Formula	Space group	Theory	Volume of the unit cell [Å³]	Number of formula units Z	Volume per atom [Å³]
NOBr (nitrosyl bromide)	Pnma	HSE06+D3(BJ)	253.2	4	21.10